First-principles data

Compound; Theory; Valence band offset (film relative to the substrate) [eV]; Conduction band offset (film relative to the substrate) [eV]
P21/c SrBiO3(10-1) on F-43m InAs(110); r²SCAN+rVV10 with HSE06 band edges; -0.524; 0.276
ZnCl₂(010)/PbSe(100); r²SCAN+rVV10 with HSE06 band edges; -2.72; 2.54
R-3m NiCl2(0001) on P-3m1 MgCl2(0001); r²SCAN+rVV10 with HSE06 band edges; 0.708; -2.06
LiRhO₂(10-14)/InGaAs₂(001) [zincblende (100)]; r²SCAN+rVV10 with HSE06 band edges; -1.32; 1.50